{"compound": "Ti9ZnIn2", "space_group": "P4/mmm", "system": "point defect Zn_In⁰, 24-atom host supercell", "method": "DFT-PBEsol", "electronic DOS in a window of about ±0.4 eV centered on the Fermi energy [states/eV per atom]": 1.240}
{"compound": "MgRh2Sb", "space_group": "I4/mmm", "method": "DFT-r2SCAN", "average Bader charge of Mg [e]": 1.62, "average Bader charge of Rh [e]": -0.92, "average Bader charge of Sb [e]": 0.22}
{"compound": "Y3Zn8In", "space_group": "R3m", "method": "DFT-r2SCAN", "unscreened Drude plasma energy [eV]": 3.55, "smallest principal Drude plasma energy ħω_p [eV]": 2.56, "lowest plasmon excitation energy [eV]": 12.97, "plasmonic FOM (−Re ε/Im ε) at 633 nm": 0.72, "solar-weighted absorptance of an optically thick sample [%]": 30, "visible light transmission (VLT) through a 10 nm film [%]": 22}
{"compound": "SnSbTeSe2", "space_group": "P21/m", "method": "r²SCAN+rVV10", "remark": "metallic, and in good metals electrons carry most of the heat", "bulk-to-shear modulus ratio": 2.56, "compressional wave velocity [km/s]": 2.58, "transverse sound velocity [km/s]": 1.31, "average sound velocity [km/s]": 1.46, "θ_Debye [K]": 139, "theoretical minimum κL [W m-1 K-1]": 0.29}
{"compound": "NaGdCr2O8", "space_group": "I-4m2", "method": "DFT-r2SCAN", "V/N [Å³/atom]": 13.5}
{"compound": "Gd on AlGaAs2(110)", "method": "DFT-r2SCAN", "interfacial energy [J/m²]": -3.21}
{"compound": "Sm2Ti2O7", "space_group": "Fd-3m", "method": "DFT-r2SCAN", "remark": "has imaginary modes; without LO-TO splitting", "highest Γ-point phonon frequency [cm-1]": 757}
{"compound": "NbIr", "space_group": "P4/mmm", "system": "Mo substituting for Nb, 1 in 16", "method": "DFT-PBEsol", "ΔE_sub [eV]": 0.25}
{"compound": "PNF2", "space_group": "Cmc21", "system": "hole transport", "method": "r²SCAN + spin-orbit coupling", "Seebeck coefficient (1e+18 cm⁻³ doping, 900 K) [uV/K]": 881, "Seebeck coefficient (1e+19 cm⁻³ doping, 900 K) [uV/K]": 683, "Seebeck coefficient (1e+20 cm⁻³ doping, 900 K) [uV/K]": 484, "Seebeck coefficient (1e+21 cm⁻³ doping, 900 K) [uV/K]": 286}
{"compound": "BaCuIrO5", "space_group": "C2/c", "method": "r²SCAN+U", "distance to the convex hull [meV per atom]": 91, "ρ [g/cm³]": 7.23, "formation energy per atom including spin-orbit coupling [eV per atom]": -1.431}
{"compound": "Rh2As", "space_group": "Fm-3m", "method": "DFT-r2SCAN", "ΔE (rutile) [meV per atom]": 501}
{"compound": "ErIrSn", "space_group": "P-62m", "system": "(0001) face, Ir2Sn3 termination above Er3Ir", "method": "DFT-r2SCAN", "workfunction [eV]": 4.61}
{"compound": "1T-PtS2", "space_group": "P-3m1", "system": "on the r2SCAN+rVV10 structure", "method": "LC-ωPBE", "calculated electronic band gap [eV]": 5.55, "experiment": "band gap 0.95 eV"}
{"compound": "P63/mmc WS2 (0001)/Fd-3m MgAl2O4 (111) interface", "method": "r²SCAN+rVV10", "interfacial work of separation [J/m²]": 0.788, "minimum atom–atom distance between film and substrate [Å]": 2.32, "interface dipole Δ [eV]": 0.683}
{"compound": "SrCr(AsO4)2", "space_group": "C2/m", "method": "r²SCAN+U shifted to the HSE06 gap", "RI (long-wavelength limit)": 1.95, "ion-clamped dielectric constant": 3.79, "refractive index n (λ = 589 nm)": 2.06, "double refraction at long wavelengths": 0.191, "birefringence at 589 nm": 0.332, "lowest photon energy with direct absorption coefficient α_dir ≥ 1 μm⁻¹ [eV]": 2.46}
{"compound": "P63/mmc Ho (0001)/Fddd TiSi2 (001) interface", "method": "r²SCAN+rVV10", "interfacial work of separation [J/m²]": 3.09, "minimum atom–atom distance between film and substrate [Å]": 2.70, "contact potential difference V_CPD [eV]": -0.267}
{"compound": "GdMn3V4O12", "space_group": "R-3", "method": "r²SCAN+U", "remark": "has imaginary modes; may be too low, without LO-TO splitting", "ω_max [cm-1]": 621}
{"compound": "SrAgP", "space_group": "I41md", "method": "DFT-r2SCAN", "average Bader charge of Sr [e]": 1.45, "average Bader charge of Ag [e]": -0.25, "average Bader charge of P [e]": -1.21}
{"compound": "UPoO", "space_group": "P4/nmm", "method": "r²SCAN+rVV10", "V/N [Å³/atom]": 23.4}
{"compound": "Y12Co6Ag", "space_group": "Im-3", "method": "DFT-r2SCAN", "remark": "metallic, and in good metals electrons carry most of the heat", "bulk-to-shear modulus ratio": 2.05, "compressional wave velocity [km/s]": 3.80, "transverse sound velocity [km/s]": 2.06, "average sound velocity [km/s]": 2.30, "θ_Debye [K]": 238, "theoretical minimum κL [W m-1 K-1]": 0.53}
{"compound": "Sr2CoRuO6", "space_group": "C2/m", "system": "at 600 K", "method": "r²SCAN+U", "frequency at which the normalised accumulated lattice thermal conductivity for 100 nm crystallites reaches 50% [cm-1]": 107, "frequency at which the normalised accumulated lattice thermal conductivity for 100 nm crystallites reaches 90% [cm-1]": 318}
{"compound": "Cu2CoSiSe2Te2", "space_group": "C2", "method": "PET-OMat-S (machine-learned potential)", "remark": "not the ground state", "V/N [Å³/atom]": 23.7}
{"compound": "monoclinic Pt3Si", "method": "DFT-r2SCAN", "electric field gradient Vzz at Si [×10²¹ V/m²]": -1.70, "η of the EFG at Si": 0.07}
{"compound": "AgZn2AlSe4", "space_group": "I-42m", "system": "(101) face, a half layer of Ag termination above Se, from the bulk band edges", "method": "DFT-r2SCAN", "E_vac − E_CBM [eV]": 4.18}